{"compound": "Nd3FeGaSe7", "space_group": "P63, #173", "method": "r2SCAN meta-GGA", "energy separation to the next valence band of the same spin [eV]": 0.60}
{"compound": "Ba3NiON2", "space_group": "P4/mmm", "method": "r2SCAN meta-GGA", "energy separation to the next valence band of the same spin [eV]": 0.00}